La-Y-Cu-Ga compound LaYCuGa (F4̄3m, cubic)
functional: DFT-r2SCAN
bulk modulus: 63 GPa

ZnIn2S4 (R3m)
functional: r2SCAN+rVV10
bulk modulus: 52 GPa

magnesium zinc mercury sulfide (Mg₂ZnHgS₄) (P4̄2m, tetragonal)
functional: DFT-PBEsol
bulk modulus: 63 GPa

stringhamite (CaCuSiO₄·H₂O)
functional: DFT-r2SCAN
bulk modulus: 95 GPa

Ca6In2NS (Fm-3m)
functional: r2SCAN+rVV10
bulk modulus: 46 GPa

Ti-Mn-Co compound Ti₃Mn₂Co (P4/mmm, tetragonal)
functional: DFT-r2SCAN
bulk modulus: 136 GPa

Ca₂BeAsP (Cmc2₁, orthorhombic)
functional: r2SCAN+rVV10
bulk modulus: 51 GPa

SnHg3STe3 (P3m1)
functional: SevenNet-l3i5 (machine-learned potential)
bulk modulus: 28 GPa